DFT results

At the MACE-MPA-0 (machine-learned potential) level, Mn3Pb (space group P4mm) (remark: doubtful) shows an E_form of 0.4 eV per atom.

According to DFT (r2SCAN), LaMg4Rh (space group Pmma) has a shear modulus of 22.3 GPa, a Young modulus of 57.9 GPa, a Poisson ratio of 0.30, a volumetric mass density of 4.02 g cm⁻³, a K of 47.5 GPa and an A_U of 3.1.